formula  symmetry  case  functional  remark  result
Sn3SiCGe3  Amm2  -  HSE  -  calculated band gap 0.00 eV
Ca₂NbO₃N  Cmc2₁, #36  -  r²SCAN  -  mean Bader charge (Ca) 1.57 e; mean Bader charge (Nb) 2.61 e; mean Bader charge (O) -1.38 e; mean Bader charge (N) -1.60 e
monazite terbium(III) phosphate  -  -  HSE  4f levels left out  calculated least direct gap 7.80 eV
Cs₂CaEuBi₂  P4̄m2, #115  -  r²SCAN+rVV10  without LO-TO splitting  top optical phonon 160 cm⁻¹
IrCo₂Ga(110) slab  F4̄3m, #216  8.2 Å thick  r²SCAN  -  surface energy 1.77 J/m²
zinc blende beryllium polonide  -  -  r²SCAN  -  nearest neighbours (Be–Po) 2.54 Å
LaAuOS  P2₁, #4  -  HSE  -  calculated least direct gap 3.44 eV; calculated band gap with spin-orbit coupling 3.13 eV; calculated least direct gap with spin-orbit coupling 3.28 eV
CsTmCoS₃  Cmcm, #63  at T = 300 K  r²SCAN+rVV10  -  lattice thermal conductivity 2.7 W/(m K); isotopically pure lattice thermal conductivity 2.7 W/(m K); lattice thermal conductivity in 100 nm grains 2.0 W/(m K); lattice thermal diffusivity 1.8 mm²/s; isochoric heat capacity 1.50 MJ/(m³ K); heat capacity weighted anharmonic linewidth percent of frequency 1.3
Li₃P(0001) [P6₃/mmc] grown on Na₃P(0001) [P6₃/mmc]  -  -  r²SCAN+rVV10 with HSE06 band edges  -  valence offset (film less substrate) 0.121 eV; conduction offset (film less substrate) 0.249 eV
CuNbO₃  P2₁/c, #14  copper-on-niobium antisite  r²SCAN with HSE06 band edges  further charges may be stable  zero phonon line (hole capture at charge -3) 1.26 eV; relaxation energy (hole capture at charge -3) 0.22 eV; emission peak if radiative (hole capture at charge -3) 1.04 eV
ordered Mg₀.₇₅Hg₀.₂₅Te(210) slab  P4̄3m, #215  -  r²SCAN+rVV10  -  surface energy 0.45 J/m²
bismuth scandium oxide  R3̄, #148  -  r²SCAN  -  field gradient Vzz (Bi) -16.2 ×10²¹ V/m²; field gradient's asymmetry (Bi) 0.00; quadrupole coupling size (Bi) 165 MHz; highest NQR line (Bi) 27.6 MHz; field gradient Vzz (Sc) 0.93 ×10²¹ V/m²; field gradient's asymmetry (Sc) 0.00
Al₂ZnGeN₄  I4̄, #82  -  B1WC  -  calculated smallest direct gap 4.015 eV
V₃GeC(130) slab  Cmcm, #63  -  GGA-PBEsol  -  work function 4.56 eV
GaPbIO6  P312  -  MACE-MPA-0 (machine-learned potential)  without LO-TO splitting  top optical phonon 646 cm⁻¹
YHf₄Ru₅(101) slab  P4/mmm, #123  12.7 Å thick  HISS  -  density of states within about 0.2 eV of the Fermi level 0.206 states/eV per atom
ScB₂(112̄0) [P6/mmm] grown on MgS(100) [Fm3̄m]  -  -  r²SCAN+rVV10  -  shortest distance across 2.47 Å; interface dipole -0.177 eV
CuRu₂(P₂O₇)₂  P1̄, #2  -  r²SCAN  -  bulk modulus 77 GPa
Bi₂ZnNiO₆  P2₁/c, #14  -  r²SCAN+U  -  density 8.91 g/cm³
WTi₃SSe₇  P3m1, #156  fixed WMo₃SSe₇ cell  r²SCAN+D3(BJ)  without LO-TO splitting  top optical phonon 410 cm⁻¹
Pd2RhTe2  Ibam  -  r²SCAN  -  electrons per atom (filled shells, Pd 4d) 9.3; band centre from the Fermi level (filled shells, Pd 4d) -2.95 eV; electrons per atom (filled shells, Rh 4d) 8.3; band centre from the Fermi level (filled shells, Rh 4d) -2.98 eV; electrons per atom (filled shells, Te 5s) 1.8; band centre from the Fermi level (filled shells, Te 5s) -12.40 eV
Cr₂MnGaN  Pmm2, #25  -  r²SCAN  -  shear modulus 61.9 GPa; Young's modulus 156 GPa; Poisson ratio 0.26; density 6.43 g/cm³; hydrostatic bulk modulus 110 GPa; universal anisotropy index 0.51
Ni₂CuAl  P4/mmm, #123  -  PET-OMat-S (machine-learned potential)  without LO-TO splitting  top optical phonon 320 cm⁻¹
TaCo₄Ga₃  I4/mmm, #139  -  r²SCAN  -  states at Fermi level with spin-orbit coupling 0.28 per eV per atom
ZrNiCuAl  F4̄3m, #216  +1.5% isotropic strain within the (001) plane  MACE-MPA-0 (machine-learned potential)  without LO-TO splitting  top optical phonon 272 cm⁻¹
Ag3Mg2RuO6  C2/m  -  r²SCAN  -  quadrupole coupling size (Ru) 33.7 MHz; highest NQR line (Ru) 9.44 MHz
Sr2Au4SnSb3  P-4m2  121Sb Mössbauer spectrum  r²SCAN+rVV10  -  mean isomer shift against InSb 0.01 mm/s
γ-indium sesquiselenide  -  electrons  r²SCAN+SOC  -  Seebeck coefficient at 900 K (doping 1e+18 per cm³) -411 μV/K; Seebeck coefficient at 900 K (doping 1e+19 per cm³) -223 μV/K; Seebeck coefficient at 900 K (doping 1e+20 per cm³) -91 μV/K
MnPt₂Cu  P4/mmm, #123  -  r²SCAN+SOC  -  magnetic anisotropy constant 1.20 MJ/m³; magnetic anisotropy energy 0.42 meV per magnetic atom
LaGaAl  C2/m, #12  -  r²SCAN  -  permittivity at 633 nm (ε1) 1.2; permittivity at 633 nm (ε2) 25
MnFe₃(210) slab  Fm3̄m, #225  -  r²SCAN  -  work function 4.02 eV
4H-SiC  P63mc  Ca on Si's site, site 2a at 0 0 0  r²SCAN with HSE06 band edges  -  transition level above valence band (+1/0) 0.78 eV; transition level below conduction band (+1/0) 2.36 eV; transition level above valence band (0/-1) 1.28 eV; transition level below conduction band (0/-1) 1.86 eV; transition level above valence band (-1/-2) 1.76 eV; transition level below conduction band (-1/-2) 1.39 eV